Calculated properties

We ran PBEsol on FePt3Pd12 (P4/mmm) and found that its magnetic moment is 0.34 μB per atom. When pyrite-type iron(II) fluoride is calculated with r²SCAN (remark: the magnetic order is undecided), the magnetic moment is 0.00 μB per atom. As measured, FeF2 (amorphous) has a saturation moment per atom of 1.3 μB (film, approximate; saturated at high field, below 21 K, magnetization). We ran HSE06 on GdGa₃O₆ (R3) ([0001] axis strained uniaxially by -1.2%) and found that its magnetic moment is 0.70 μB per atom. We ran r²SCAN on V₂MnGe (Ama2) and found that its magnetic moment is 0.21 μB per atom.